Task: estimate the r2SCAN+rVV10 shifted to the HSE06 gap result for K7O2I2Cl (space group I4/mmm).
Answer: ordinary refractive index at 589 nm 1.71 and index of refraction for c-polarized light (589 nm) 1.72